First-principles data

* rhombohedral Rh4Bi4SeS3 [R3]: AM05 me* 0.43 m0